## Sc3Ir2Co [P-3m1, No. 164]
PBEsol+DMFT results
linear specific heat coefficient γ: 7.710 mJ/(mol K²)

## Mg3InGaO6 [R3m, No. 160]
r²SCAN results
vib. entropy (50 K): 8 J/(mol K)
vib. entropy (100 K): 35 J/(mol K)
vib. entropy (200 K): 110 J/(mol K)
vib. entropy (298 K): 183 J/(mol K)
vib. entropy (600 K): 345 J/(mol K)
vib. entropy (1000 K): 478 J/(mol K)

## Pd2As3N [P2_1, No. 4]
PBEsol+DMFT results
linear specific heat coefficient γ: 3.156 mJ/(mol K²)

## Cu3Sn with Zn substituted for 4 of the 10 Sn atoms
r²SCAN results
relative formation volume: -6.76 %
formation enthalpy ΔHf: -0.0219 eV/atom
formation energy relative to competing phases: 0.016 eV/atom

## Ca0.7Zr0.2La0.1 metallic glass
r²SCAN results
remark: a learned potential made the glass; the alloy has partly unmixed; some cells are partly ordered
DOS at the Fermi level: 1.2 per eV per atom
unrenormalised electronic heat capacity coefficient: 3.5 ×10⁻⁴ k_B/K per atom

## Sc2InSe [P63/mmc]
r2SCAN, harmonic results
first phonon band gap edge ratio from r2SCAN (upper/lower, 1 when there is no gap): 1
phonon zero-point energy computed with the r2SCAN functional: 29.5 meV/atom
vib. entropy (298 K, r2SCAN): 146.8 J/(mol K)

## Eu2P3O10 [Cm, No. 8]
r²SCAN results
formation energy relative to the convex hull: 0.0 meV/atom
atomisation energy per atom: 5.73 eV/atom
DOS at the Fermi level: 0.74 per eV per atom
band value of the electronic specific heat coefficient: 26.4 mJ/(mol K²)
calculated density: 4.89 g/cc

## Nb2Pt [I4/mcm]
PBEsol+DMFT results
linear specific heat coefficient γ: 7.527 mJ/(mol K²)

## Ti3AlC [Cmcm, No. 63]
r²SCAN results
formation energy relative to the convex hull: 0.0 meV/atom
atomisation energy per atom: 5.71 eV/atom
DOS at the Fermi level: 0.66 per eV per atom
band value of the electronic specific heat coefficient: 7.75 mJ/(mol K²)
calculated density: 4.22 g/cc

## Hf2Mo3Fe [R-3m], on the lattice of Hf2Mn3Fe
PBEsol+DMFT results
linear specific heat coefficient γ: 12.744 mJ/(mol K²)

## Nd2CoPtO6 [P21/c]
r2SCAN+U results
isochoric molar heat capacity at 50 K: 35 J/(mol K)
isochoric molar heat capacity at 100 K: 89 J/(mol K)
isochoric molar heat capacity at 200 K: 163 J/(mol K)
isochoric molar heat capacity at 298 K: 200 J/(mol K)
isochoric molar heat capacity at 600 K: 235 J/(mol K)
isochoric molar heat capacity at 1000 K: 244 J/(mol K)

## Ti6CoS2(10-10) [P-62m, No. 189], 11.6 Å slab
PBEsol+DMFT results
linear specific heat coefficient γ: 36.180 mJ/(mol K²)

## Ta7Ni [I4/mmm, No. 139]
PBEsol+DMFT results
linear specific heat coefficient γ: 12.792 mJ/(mol K²)

## PtNi3S6 [R3]
PBEsol+DMFT results
linear specific heat coefficient γ: 12.54 mJ/(mol K²)

## a-B24Co58Si18
r²SCAN results
remark: a learned potential made the glass
vibrational entropy at 300 K: 2.62 k_B per atom
zero-point energy per atom: 56.9 meV/atom

## VBi [Pmma, No. 51]
r2SCAN+rVV10 results
formation energy relative to the convex hull: 84 meV/atom
atomisation energy per atom: 3.69 eV/atom
DOS at the Fermi level: 0.45 per eV per atom
band value of the electronic specific heat coefficient: 2.12 mJ/(mol K²)
calculated density: 9.42 g/cc
formation energy with SOC: 0.084 eV/atom